Calculated properties

Hg(NO3)I [Pnma], (001) surface, ending in I over 2 O by r2SCAN+rVV10 => γ_surf 0.1 J/m2
Hg2WO4 [Pc], (010) surface by r2SCAN => γ_surf 0.3 J/m2
(110)-oriented cubic Pb2MgTeO6 surface, 2 O termination above Pb2MgTeO2 by r2SCAN => γ_surf 0.9 J/m2
Cs [Fm-3m], (100) surface, ending in half a plane of Cs over Cs by r2SCAN => γ_surf 0.1 J/m2
(100)-oriented Cu2MgSiSe2S2 surface [C2, no. 5] by r2SCAN (remark: may be polar) => γ_surf 1.0 J/m2
(100)-oriented SrPt2GaGe surface [P4/nmm, no. 129], 8.6-Å-thick slab by PBEsol => γ_surf 1.0 J/m2
(100)-oriented stannite Cu2HgGeTe4 surface, 6.1-Å-thick slab by PBEsol => γ_surf 0.5 J/m2
(110)-oriented IrSbTe surface [P213, no. 198] by r2SCAN => γ_surf 1.4 J/m2
(001)-oriented Mn5Pt7 surface [Pmmm, no. 47] by r2SCAN => γ_surf 1.9 J/m2
(001)-oriented HfSnO4 surface [Pmn21, no. 31] by r2SCAN => γ_surf 1.5 J/m2
(211)-oriented Y2CoN2 surface [I4/mmm, no. 139] by PBEsol => γ_surf 1.6 J/m2
(011)-oriented lanthanum rhodate surface [Pnma, no. 62] by r2SCAN (remark: may be polar) => γ_surf 1.7 J/m2
(0001)-oriented RbB4CN3 surface [P-6m2, no. 187] by r2SCAN+rVV10 => γ_surf 0.3 J/m2
GeS2 [Fdd2], (111) surface by r2SCAN => γ_surf 0.2 J/m2
GdBiCr2O6 [Pmn21], (010) surface by r2SCAN => γ_surf 1.2 J/m2
Hf6Ni7Al16 [Fm-3m], (211) surface, no spin by r2SCAN => γ_surf 2.1 J/m2
(101)-oriented La3Ta2N6 surface [I4/mmm, no. 139], 7.9-Å-thick slab by r2SCAN+SOC (remark: doubtful: it includes the strain energy of another functional's geometry) => γ_surf 1.3 J/m2
(10-12)-oriented YIr2O6 surface [P-31m, no. 162] by r2SCAN (remark: perhaps lowered by a distortion) => γ_surf 1.3 J/m2
(100)-oriented ScRhSi surface [Pnma, no. 62], Sc termination above Rh by r2SCAN => γ_surf 2.1 J/m2
(001)-oriented NiFe8Ga7Te8O48 surface [C2, no. 5] by r2SCAN (remark: may be polar) => γ_surf 1.9 J/m2
(101)-oriented MgPa2O6 surface [Immm, no. 71] by r2SCAN => γ_surf 0.8 J/m2
(101)-oriented ordered Hg0.5Zn0.5SnSb2 surface [I-4, no. 82] by r2SCAN+rVV10 => γ_surf 0.6 J/m2
(0001)-oriented Li2IrSi3 surface [P63/mmc, no. 194], half a layer of Si termination above Li by r2SCAN => γ_surf 1.7 J/m2
(001)-oriented potassium perbromate surface [Pnma, no. 62], O termination above O and K by r2SCAN => γ_surf 0.1 J/m2
BaI2 [Pa-3], (100) surface by r2SCAN (remark: perhaps lowered by a distortion) => γ_surf 0.2 J/m2
(111)-oriented AuCu3-type YIn3 surface, YIn3 termination above YIn3 by r2SCAN => γ_surf 0.7 J/m2
(100)-oriented Nb3Al2C surface [P4132, no. 213], half a layer of NbC termination above Al by r2SCAN => γ_surf 2.7 J/m2
(12-32)-oriented Li2Pr2Cu15 surface [R-3m, no. 166] by r2SCAN => γ_surf 1.3 J/m2
(011)-oriented Ba3GaN3 surface [C2/m, no. 12] by r2SCAN => γ_surf 0.5 J/m2
Co7Ni2 [P-31m], (0001) surface by r2SCAN => γ_surf 2.2 J/m2
(001)-oriented ScNiP surface [Pnma, no. 62], 14.0-Å-thick slab by MACE-MPA-0 (machine-learned potential) => γ_surf 1.8 J/m2
(113)-oriented RhPd3In3Ga surface [P4/nmm, no. 129] by r2SCAN => γ_surf 0.9 J/m2